Calculated properties

ordered BaSe₁.₅S₀.₅ in P1 was studied in r²SCAN+rVV10 and r²SCAN (remark: signs depend on the cell's orientation), where its piezoelectric strain coefficient (d21) equals 0.2 pC/N, its piezoelectric strain coefficient (d22) equals 1.4 pC/N, its piezoelectric strain coefficient (d23) equals -0.6 pC/N, its piezoelectric strain coefficient (d24) equals 3.6 pC/N, its piezoelectric strain coefficient (d25) equals 1.0 pC/N and its piezoelectric strain coefficient (d26) equals -3.0 pC/N.
Within DFT (r2SCAN), ordered In₀.₇₅Ga₀.₂₅N in Cm (remark: signs depend on the cell's orientation) is found to have a piezoelectric strain coefficient (d31) of 3.8 pC/N, a piezoelectric strain coefficient (d32) of 0.6 pC/N, a piezoelectric strain coefficient (d33) of -4.2 pC/N and a piezoelectric strain coefficient (d35) of 1.6 pC/N.
Within DFT (r2SCAN), Na4Al3Si3O12I in P-43n (remark: signs depend on the cell's orientation) is found to have a piezoelectric strain coefficient (d14) of 8.0 pC/N.
Within DFT (r2SCAN), hexagonal WSi₂ in P6₂22 (remark: signs depend on the cell's orientation) is found to have a piezoelectric strain coefficient (d14) of -4.9 pC/N.
wurtzite MgSe in P6₃mc was studied in r²SCAN+rVV10 and r²SCAN (remark: signs depend on the cell's orientation), where its piezoelectric strain coefficient (d15) equals -10.5 pC/N, its piezoelectric strain coefficient (d31) equals -5.2 pC/N and its piezoelectric strain coefficient (d33) equals 11.1 pC/N.
Within DFT (r2SCAN), CaAlSiN₃ in P2₁ (remark: signs depend on the cell's orientation) is found to have a piezoelectric strain coefficient (d14) of 1.5 pC/N, a piezoelectric strain coefficient (d16) of 1.7 pC/N, a piezoelectric strain coefficient (d21) of 0.9 pC/N, a piezoelectric strain coefficient (d22) of -1.6 pC/N, a piezoelectric strain coefficient (d23) of 1.3 pC/N and a piezoelectric strain coefficient (d25) of 0.0 pC/N.
Within DFT (r2SCAN), defect chalcopyrite HgAl₂S₄ (remark: signs depend on the cell's orientation) is found to have a piezoelectric strain coefficient (d14) of 10.4 pC/N, a piezoelectric strain coefficient (d15) of -6.4 pC/N, a piezoelectric strain coefficient (d31) of -4.8 pC/N and a piezoelectric strain coefficient (d36) of 7.9 pC/N.
strontium vanadium oxide (Sr₈V₆O₁₉) in C2 was studied in r²SCAN+U and HSE06 (remark: signs depend on the cell's orientation), where its piezoelectric strain coefficient (d14) equals 0.2 pC/N, its piezoelectric strain coefficient (d16) equals 1.3 pC/N, its piezoelectric strain coefficient (d21) equals -0.2 pC/N, its piezoelectric strain coefficient (d22) equals 2.5 pC/N, its piezoelectric strain coefficient (d23) equals -0.3 pC/N and its piezoelectric strain coefficient (d25) equals 0.2 pC/N.
Within DFT (r2SCAN), barium bismuth oxide (Ba₈Bi₄O₁₇) in P1 (remark: signs depend on the cell's orientation) is found to have a piezoelectric strain coefficient (d11) of -1.9 pC/N, a piezoelectric strain coefficient (d12) of 2.8 pC/N, a piezoelectric strain coefficient (d13) of -0.4 pC/N, a piezoelectric strain coefficient (d14) of -1.4 pC/N, a piezoelectric strain coefficient (d15) of -0.8 pC/N and a piezoelectric strain coefficient (d16) of 0.7 pC/N.
BaGeTeO₆ in P6̄c2 was studied in DFT (r2SCAN) (remark: signs depend on the cell's orientation), where its piezoelectric strain coefficient (d22) equals -0.8 pC/N.
FeP3O9 in Cc was studied in r²SCAN+U and HSE06 (remark: signs depend on the cell's orientation), where its piezoelectric strain coefficient (d31) equals -0.2 pC/N, its piezoelectric strain coefficient (d32) equals 0.4 pC/N, its piezoelectric strain coefficient (d33) equals -0.3 pC/N and its piezoelectric strain coefficient (d35) equals -0.4 pC/N.
hafnium palladium bismuth antimonide (Hf₃Pd₄Bi₂Sb₂) in I4̄2m was studied in DFT (r2SCAN) (remark: signs depend on the cell's orientation), where its piezoelectric strain coefficient (d14) equals 1.3 pC/N and its piezoelectric strain coefficient (d36) equals 2.4 pC/N.